We ran r²SCAN+U on rhombohedral Na₂MnGeF₆ in R3, #146 and found that its spontaneous magnetization is 0.43 T.

When monoclinic Ra₂ReF₈ in C2/m, #12 is calculated with r²SCAN, the spontaneous magnetization is 0.16 T.